Crystal & Symmetry & System & Theory & Distance from tellurium to the furthest atom in its first coordination sphere [Å] & Dilatation ΔV/V [%] \\
\hline
Sn₄Ge₂Se₃Te₃ & P2/m & external pressure of 2 GPa & DFT (r2SCAN) & 3.134 & -3.609 \\